First-principles data

MACE-MPA-0 (machine-learned potential) run on NiCoSi4 (R-3m) finished: volume of the unit cell (hexagonal axes) = 236.5 Å³, number of formula units Z = 3
HSE06 hybrid DFT run on L12 Ni3Fe (Pm-3m) finished: volume of the unit cell = 45.04 Å³, number of atoms in the cell = 4
PET-OMat-S (machine-learned potential) run on In2HgTe2 (P21/m) finished: volume of the unit cell = 330.3 Å³, number of formula units Z = 2
DFT-LDA run on Heusler MnRh2Si finished: volume of the unit cell (Z = 4) = 203.3 Å³, volume per atom = 12.71 Å³
r2SCAN+U run on Ti2VO4 (C2/m) finished: volume of the unit cell (14 atoms) = 156.5 Å³
DFT-LDA run on MgTaRuPt (F-43m) finished: volume of the unit cell = 240.6 Å³, number of formula units Z = 4, volume per atom = 15.04 Å³
HSE06 hybrid DFT run on Nb5Ge (P2/m) finished: volume of the unit cell (Z = 1) = 103.8 Å³, volume per atom = 17.29 Å³
HSE06 hybrid DFT run on scandium digermanide (Cmcm) finished: volume of the unit cell = 219.4 Å³, number of atoms in the cell = 12
r2SCAN meta-GGA run on sodium octafluoroprotactinate (I4/mmm) finished: volume of the unit cell (24 atoms) = 318.0 Å³
r2SCAN meta-GGA run on Sr3Cu3Zn2 (Cmcm) finished: volume of the unit cell = 795.2 Å³, number of atoms in the cell = 32, volume per atom = 24.85 Å³
MACE-MPA-0 (machine-learned potential) run on K2InGaS4 (I-4) finished: volume of the unit cell (16 atoms) = 454.6 Å³
r2SCAN+rVV10 run on Al2VS4 (R-3m) finished: volume of the unit cell (hexagonal axes, 21 atoms) = 418.5 Å³, volume per atom = 19.93 Å³
GFN1-xTB (tight binding) run on InGa2N3 (P3m1) finished: volume of the unit cell = 85.37 Å³, number of formula units Z = 1
r2SCAN meta-GGA run on Y2ZnAl (P4/mmm) finished: volume of the unit cell = 92.13 Å³, number of formula units Z = 1
PET-OMAD-S (machine-learned potential) run on Pb4SnSe5 (R-3m) finished: volume of the unit cell (hexagonal axes, 30 atoms) = 840.6 Å³, volume per atom = 28.02 Å³
r2SCAN+D3(BJ) run on CsNaCdSe2 (I-4m2) finished: volume of the unit cell = 300.6 Å³, number of atoms in the cell = 10, volume per atom = 30.06 Å³